1. LiPtGa2 (space group Fm-3m): PBE magnetic moment 0.00 μB per formula unit